First-principles data

compound	symmetry	method	ordinary refractive index at 589 nm	index of refraction along c at a wavelength of 589 nm
CsIn(SO4)2	P-3	r²SCAN shifted to the HSE06 gap	1.59	1.61